Computed values

PtZrGe (space group F-43m), -3% uniaxial deformation along [110] by SevenNet-l3i5 (machine-learned potential) => energy relative to the unstrained structure 5.492 meV/atom, uniaxial stress (tension positive) -2.802 GPa